Calculated properties

When monoclinic HfTi$_{2}$NiPd$_{3}$As$_{4}$ (Pm, #6) is calculated with r2SCAN, the hafnium 5d occupation number per atom is 3.2, the centroid of the occupied Hf 5d PDOS (E$_{F}$ = 0) is -3.26 eV, the titanium 3d occupation number per atom is 2.9, the centroid of the occupied Ti 3d PDOS (E$_{F}$ = 0) is -2.22 eV, the nickel 3d occupation number per atom is 8.9 and the centroid of the occupied Ni 3d PDOS (E$_{F}$ = 0) is -2.11 eV. When SrLaO2At (P21/m) is calculated with r²SCAN+rVV10, the magnitude of C$_{Q}$(La) is 75.6 MHz, the highest NQR transition frequency for La is 16.2 MHz, the V$_{zz}$ at the At nucleus is -10.5 ×10²¹ V/m² and the η$_{Q}$(At) is 0.81. When triclinic C$_{12}$H$_{4}$P$_{2}$Se$_{2}$ (P-1, #2) is calculated with r²SCAN+D3(BJ), the computed energy band gap is 0.67 eV. When monoclinic NpSe$_{2}$I$_{2}$ (C2/m, #12) is calculated with r²SCAN+rVV10, the conduction-band effective mass is 12.00 m0. We ran r2SCAN on MnPdP (P4/nmm) and found that its shortest Mn–P bond length is 2.29 Å and its shortest Pd–P bond length is 2.33 Å. We ran r²SCAN+rVV10 shifted to the HSE06 gap on monoclinic RaYAgS$_{3}$ (C2/m, #12) and found that its refractive index n (λ → ∞) is 2.41, its ε$_{∞}$ is 5.79, its index of refraction n for 589 nm light is 2.57, its Δn(λ → ∞) is 0.025, its Δn(589 nm) is 0.076 and its direct optical absorption onset E$_{onset}$ at 1 μm⁻¹ is 2.68 eV. When Nb3W4Mo (I4/mmm) (I4/mmm order with 42% unlike pairs) is calculated with r2SCAN, the atomic volume is 16.6 A^3/atom. When tetragonal Ca$_{2}$EuAsCl$_{3}$ (P4/mmm, #123) is calculated with r²SCAN+rVV10, the average Bader volume of Ca is 14.2 Å3, the average Bader volume of Eu is 20.0 Å3, the average Bader volume of As is 40.6 Å3 and the average Bader volume of Cl is 34.4 Å3. We ran r2SCAN on rhombohedral W$_{2}$Be$_{17}$ (R-3m, #166) and found that its ε″ (interband, 3 eV) is 13 and its ε″ (interband, 5 eV) is 12. When orthorhombic Ca$_{2}$Ni$_{2}$Rh (Immm, #71) is calculated with r2SCAN, the DOS at the Fermi level is 0.42 per eV per atom. When Fe2VO5 (C2/c) is calculated with r²SCAN+U, the largest atomic magnetic moment is 3.96 μ_B, the saturation magnetic polarisation J$_{s}$ is 0.00 T and the energy by which FM order is favored over the best competing order is -71 meV per magnetic atom. We ran r2SCAN on orthorhombic Hf$_{2}$Co$_{3}$Cu$_{4}$ (Fmmm, #69) (remark: elastically unstable) and found that its mass density is 11 g/cm3.